DFT results

## Co5RhTe12 (C2/m)
r2SCAN+rVV10 results
mean Bader charge on cobalt atoms: 0.10 e
mean Bader charge on rhodium atoms: -0.26 e
mean Bader charge on tellurium atoms: -0.02 e

## Ca2ScAg3 (P4/mmm)
r2SCAN results
mean Bader charge on calcium atoms: 1.33 e
mean Bader charge on scandium atoms: 1.54 e
mean Bader charge on silver atoms: -1.40 e

## Ca3Cd(CO3)4 (R32)
r2SCAN results
mean Bader charge on calcium atoms: 1.66 e
mean Bader charge on cadmium atoms: 1.44 e
mean Bader charge on carbon atoms: 2.37 e
mean Bader charge on oxygen atoms: -1.33 e

## BaSr2Pt (Cc)
r2SCAN results
mean Bader charge on barium atoms: 0.91 e
mean Bader charge on strontium atoms: 0.79 e
mean Bader charge on platinum atoms: -2.50 e

## YPd4Ga8 (I4/mmm)
r2SCAN results
mean Bader charge on yttrium atoms: 1.68 e
mean Bader charge on palladium atoms: -0.73 e
mean Bader charge on gallium atoms: 0.16 e

## MgAgZn3 (P2_1/m)
r2SCAN results
mean Bader charge on magnesium atoms: 1.56 e
mean Bader charge on silver atoms: -0.66 e
mean Bader charge on zinc atoms: -0.30 e

## BaCeSe4 (C2/m)
r2SCAN+rVV10 results
mean Bader charge on barium atoms: 1.44 e
mean Bader charge on cerium atoms: 1.83 e
mean Bader charge on selenium atoms: -0.82 e

## antifluorite Rh2As
r2SCAN results
mean Bader charge on rhodium atoms: -0.11 e
mean Bader charge on arsenic atoms: 0.22 e

## Zr2Pt3CuSi4 (P-4m2)
r2SCAN results
mean Bader charge on zirconium atoms: 1.74 e
mean Bader charge on platinum atoms: -2.18 e
mean Bader charge on copper atoms: -0.11 e
mean Bader charge on silicon atoms: 0.79 e

## Na3LiZn2H8 (P-3m1)
r2SCAN results
mean Bader charge on sodium atoms: 0.87 e
mean Bader charge on lithium atoms: 0.88 e
mean Bader charge on zinc atoms: 0.61 e
mean Bader charge on hydrogen atoms: -0.59 e

## V3Cr2B6 (Cmmm)
r2SCAN results
mean Bader charge on vanadium atoms: 1.22 e
mean Bader charge on chromium atoms: 0.73 e
mean Bader charge on boron atoms: -0.86 e

## SrAgF6 (R-3m)
r2SCAN results
mean Bader charge on silver atoms: 1.77 e
mean Bader charge on strontium atoms: 1.78 e
mean Bader charge on fluorine atoms: -0.59 e